Simulation summary

At the r2SCAN+rVV10 level, the (001) surface of Bi1 Ca1 Zr1 [I4/mmm, tetragonal] shows an E_vac − EF of 2.4 eV.
According to r2SCAN meta-GGA, the (10-10) surface of Co9 Hf1 Ta2 [P-3m1, trigonal] has an E_vac − EF of 4.2 eV.